Calculated properties

When VW5Cr4 (space group P4/mmm) is calculated with r2SCAN, the unscreened intraband plasma energy is 4.90 eV, the lowest unscreened intraband plasma energy over electric-field directions is 4.41 eV, the lowest plasmon energy ħω_pl is 12.31 eV, the solar absorptance of an opaque sample is 37 %, the VLT (10 nm film) is 14 % and the width of the photon-energy range with hyperbolic dispersion is 0.00 eV.
We ran r2SCAN+U+rVV10 on NiKBr₄ (space group P-1) and found that its average volume per atom is 27.8 Å3/atom.